According to r2SCAN, Sc6GeS5 [C2/m] has a unit cell volume (24 atoms) of 438.3 Å³ and a volume per atom of 18.26 Å³.

According to r2SCAN, LaAuAs [P4/nmm, #129] has a cell volume V of 146.8 Å³ and a number of atoms in the cell of 6.

According to MACE-MPA-0+D3(BJ) (machine-learned potential), Be2Mg2ZnO5 [Imm2] has a volume of the conventional unit cell of 192.8 Å³, a number of atoms in the cell of 20 and a volume per atom of 9.641 Å³.

According to r2SCAN, Ti2Ga [Cmcm] has a unit cell volume of 193.2 Å³ and a number of formula units Z of 4.

According to PBEsol, InGaAs2 [Cm, #8] has a cell volume of 405.4 Å³, a number of formula units Z of 4 and a volume per atom of 25.34 Å³.

At the r2SCAN level, InSbSe2 [R-3m, #166] shows a unit-cell volume (hexagonal axes) of 326.6 Å³ and a number of atoms in the cell of 12.

According to r2SCAN, LiLaTi2O6 [Pmma, #51] has a conventional cell volume of 225.6 Å³ and a number of formula units Z of 2.

According to PBE, Al6As5P [Cm, #8] has a unit-cell volume (24 atoms) of 553.5 Å³.

At the r2SCAN+rVV10 level, NiAs-type MnO [P63/mmc] shows a volume of the conventional unit cell of 42.64 Å³ and a number of atoms in the cell of 4.

According to PBEsol, LaY3Po4 [Pm-3m, #221] has a volume of the unit cell (8 atoms) of 254.4 Å³.

At the r2SCAN+rVV10 level, Rb4NaVWO4F8 [Pmm2, #25] shows a volume of the unit cell (19 atoms) of 301.7 Å³ and a volume per atom of 15.88 Å³.

According to PBE, ErSbTe [P4/nmm, #129] has a unit cell volume of 167.2 Å³, a number of formula units Z of 2 and a volume per atom of 27.87 Å³.